First-principles data

Within r2SCAN+D3(BJ), Hf$_3$S$_3$Se$_2$Te (P3m1, #156) (+0.75% biaxial strain parallel to (0001)) is found to have a strain normal to the (0001) plane of -0.351 %.